{"formula": "B6P (boron subphosphide)", "sg": "R-3m", "xc": "HSE06+D3", "T_Debye [K]": 1416, "measured": "Debye temperature 1160 K (boron carbide type, from elastic constants, sound velocities)"}
{"formula": "Sr7Zr(BO3)6", "sg": "R-3", "xc": "DFT-r2SCAN", "cell volume per atom [A^3/atom]": 13}
{"formula": "La3Rh2B2N3", "sg": "I4/mmm", "xc": "DFT-r2SCAN", "principal component of the electric field gradient at the rhodium site [×10²¹ V/m²]": 19.8, "η of the EFG at Rh": 0.00, "principal component of the electric field gradient at the boron site [×10²¹ V/m²]": -1.57, "η of the EFG at B": 0.00, "B quadrupolar coupling constant CQ (absolute value) [MHz]": 1.54, "highest nuclear quadrupole resonance frequency of boron [MHz]": 0.768}
{"formula": "MgZn5GeO8", "sg": "Immm", "xc": "DFT-PBEsol", "bulk modulus B [GPa]": 161}
{"formula": "thortveitite-type scandium pyrogermanate", "case": "hole-type charge carriers", "xc": "HSE06 with spin–orbit coupling", "remark": "The holes are so heavy that they may hop rather than move in bands, which the calculation assumes", "max. power factor/τ (T = 300 K) [×10¹⁰ W/(m K² s)]": 17, "max. power factor/τ (T = 600 K) [×10¹⁰ W/(m K² s)]": 20, "max. power factor/τ (T = 900 K) [×10¹⁰ W/(m K² s)]": 22}
{"formula": "CaLa4S5", "sg": "I4/m", "xc": "r²SCAN+rVV10", "reflectance trough wavelength [nm]": 540, "reflectance at the dip minimum [%]": 12}
{"formula": "Cu3YAl2O6", "sg": "C2/m", "xc": "DFT-r2SCAN", "formation energy from the elements [eV atom⁻¹]": -2.4}
{"formula": "PaPuCl5", "sg": "P21/m", "xc": "DFT-HSE06", "calculated minimum direct band gap [eV]": 0.68}